Simulation summary

At the DFT (r2SCAN) level, orthorhombic Zn3WN4 (Pmn21, No. 31) shows a ΔEf of -0.42 eV atom⁻¹.
At the AM05 level, B32 LiIn shows a ΔEf of -0.28 eV atom⁻¹.
According to r2SCAN with HSE06 band edges, N on Sb's site in Hf2Pd2AlSb (I-42d) (in the growth that favours it most) (remark: further charges may be stable) has a formation energy for EF in the middle of the band gap of 5.71 eV.
According to r2SCAN+rVV10, Sn4As3 (R-3m) has an abs. cross section per particle volume (small sphere in water, 400–700 nm) of 6.4 μm²/μm³ and an abs. cross section per particle volume (small sphere in water, 700–1350 nm) of 1.8 μm²/μm³.